Calculated properties

rhombohedral Au6 Si1 Sr2 Zn1 [R-3m, No. 166] was studied in r²SCAN, where its Bader partial charge averaged over Sr sites equals 1.50 e, its Bader partial charge averaged over Au sites equals -0.79 e, its Bader partial charge averaged over Zn sites equals 0.46 e and its Bader partial charge averaged over Si sites equals 1.27 e.
orthorhombic Co1 Mn3 [Pmmn, No. 59] was studied in HSE06, where its volume equals 10.0 A^3/atom.